DFT results

At the r2SCAN+rVV10 level, TlGaOS (space group No. 29) shows an energy above the convex hull of 39 meV atom⁻¹, an E_coh per atom of 4.04 eV atom⁻¹, a volumetric mass density of 6.45 g/cm³ and a DFT+SOC formation energy of -1.186 eV atom⁻¹.

At the r2SCAN+rVV10 level, ZrTe2S6 (space group C2/m) shows an energy above the convex hull of 103 meV atom⁻¹, an E_coh per atom of 3.81 eV atom⁻¹, a volumetric mass density of 4.06 g/cm³ and a DFT+SOC formation energy of -0.527 eV atom⁻¹.

At the r2SCAN+rVV10 level, gamma-InSe (space group R3m) shows an energy above the convex hull of 0.0 meV atom⁻¹, an E_coh per atom of 3.33 eV atom⁻¹ and a volumetric mass density of 5.47 g/cm³. Experimentally, it has a density of 5.53 g/cm³ (rhombohedral).

According to DFT (r2SCAN), Pm2Hf2O7 (space group Fd-3m) (remark: 4f levels left out) has an energy above the convex hull of 0.0 meV atom⁻¹, a volumetric mass density of 8.41 g/cm³ and a DFT+SOC formation energy of -3.800 eV atom⁻¹.